Calculated properties

Formula  Space group  Case  Method  Remark  Result
SrSiP2  I-42d, tetragonal  -  r2SCAN with spin–orbit coupling  -  undoped Seebeck coefficient (900 K) 200 μV/K
CdInSbTe  Pmn21, orthorhombic  temperature: 600, bands: hse06, carriers: electrons, doping: 19  strained cells' levels (r2SCAN, without spin-orbit coupling)  -  electrons' deformation potential 6.2 eV
ScIn2S4  R-3m, rhombohedral  -  r2SCAN with the coupling to phonons  -  Sommerfeld coefficient γ in r2SCAN 18.77 mJ/(mol K²)
ScRh3(111)/HfS2(0001) contact  -  -  r2SCAN+rVV10 with HSE06 band edges  this method failed a lab check: a barrier's change between two metals on one substrate  electron barrier 0.26 eV; hole barrier 1.58 eV
TiVN  P21/c, monoclinic  -  r2SCAN  -  states at the Fermi level per eV per atom of its element (Ti 3d) 0.59; states at the Fermi level per eV per atom of its element (V 3d) 0.65; states at the Fermi level per eV per atom of its element (N 2p) 0.048
Sc3Pd12Cu  P4/mmm, tetragonal  -  r2SCAN  -  volume 15.3 Å³ per atom
YMoGe3  P63/mmc, hexagonal  -  r2SCAN  -  states at the Fermi level per eV per atom of its element (Y 4d) 0.17; states at the Fermi level per eV per atom of its element (Mo 4d) 0.81; states at the Fermi level per eV per atom of its element (Ge 4s) 0.014; states at the Fermi level per eV per atom of its element (Ge 4p) 0.12
Mg3ZnSi4O12  C2  -  r2SCAN  -  mean distance from Zn to its 4 nearest neighbours 1.943 Å; mean distance from Mg to its 4 nearest neighbours 1.931 Å
RbTlSe  P21/m, monoclinic  -  r2SCAN+rVV10  -  mean Bader charge (Rb) 0.78 e; mean Bader charge (Tl) 0.32 e; mean Bader charge (Se) -1.10 e
In2CrF5  C2/m, monoclinic  -  r2SCAN+U+rVV10 shifted to the HSE06 gap  -  refractive index at long wavelengths 2.01; electronic permittivity 4.06; refractive index at 589 nm 2.15; birefringence at long wavelengths 0.212; birefringence at 589 nm 0.292; onset of direct absorption at 1 per μm 2.65 eV
Ni2C  P42/mnm, tetragonal  in the unit cell of Ni2N  r2SCAN  -  mean distance to the nearest neighbour 1.886 Å; mean distance from the C site to its 6 nearest neighbours 1.905 Å
Ag2Cr2O7  P-1, triclinic  -  r2SCAN  -  bulk modulus 44 GPa
Cs2HgO2  I4/mmm, tetragonal  -  r2SCAN+rVV10  -  mean phonon frequency (Cs) 65 cm-1; mean phonon frequency (Hg) 84 cm-1; mean phonon frequency (O) 318 cm-1
Sr2PtSn3  Fmmm, orthorhombic  -  r2SCAN  -  interband ε2 (3 eV) 12; interband ε2 (5 eV) 5.0
W2SeS3  P-6m2  -  r2SCAN+rVV10 and r2SCAN  -  elastic constant (C11) 243 GPa; elastic constant (C12) 54.6 GPa; elastic constant (C13) 10.3 GPa; elastic constant (C33) 49.0 GPa; elastic constant (C44) 16.0 GPa
MgAlO(PO4)  P21/c, monoclinic  -  r2SCAN  -  mean Bader charge (Mg) 1.78 e; mean Bader charge (Al) 2.58 e; mean Bader charge (P) 3.91 e; mean Bader charge (O) -1.65 e